Calculated properties

Compound  Symmetry  Theory  ρλ product along the least favorable axis [×10⁻¹⁶ Ω m²]
Sr2NiSi3  Fmmm  r²SCAN  57.2
LaBi2  Cmmm  r2SCAN+rVV10  33.9
Sr2AgZn4Sn3  P-4m2  r²SCAN  48.9
BiSb3  R-3m  r2SCAN+rVV10  133